Compound	Theory	Remark	Schottky barrier to the conduction band [eV]	Schottky barrier to the valence band [eV]
monolayer ZrSe2 contacted by IrTe2	r2SCAN+rVV10 with HSE06 band edges	this method failed a lab check: a barrier's change between two contacts, against spectra	0.269	0.774
NbC/β-Ga2O3(001) Schottky contact	r2SCAN with HSE06 band edges	this method failed its lab check	0.15	4.03